Al2IrRh (P4/mmm, No. 123) | PET-OMAD-S (machine-learned potential) | lowest optical phonon at the zone centre (negative if imaginary): 122.8 cm⁻¹ | mean linear thermal expansion coefficient at 300 K: 8.850 10⁻⁶/K | mean Grüneisen parameter at 300 K: 1.974 | heat capacity at constant pressure at 300 K: 90.72 J/(mol K) | entropy at 298.15 K: 105.68 J/(mol K)
fergusonite YNbO4 (C2/c) | PBEsol, harmonic, at constant volume | harmonic heat capacity at 298 K by PBEsol: 114.0 J/(mol K)